First-principles data

MoO6Tm2 [C2/c] / r²SCAN / energy separation ΔE to the next valence band: 0.32 eV
AlCl4Hg2In [Cm] / r2SCAN+rVV10 / energy separation ΔE to the next valence band: 2.95 eV
BaP2Sn2 [P42mc] / r2SCAN+rVV10 / energy separation ΔE to the next valence band: 0.13 eV
AgO3V [P21/m] / r²SCAN / energy separation ΔE to the next valence band: 0.34 eV